Computed values

* AgVOF4 [P21/c, #14]: r2SCAN + SOC (remark: The holes are so heavy that they may hop rather than move in bands, which the calculation assumes) undoped carriers of each sign (900 K) 9.5e+16 per cm³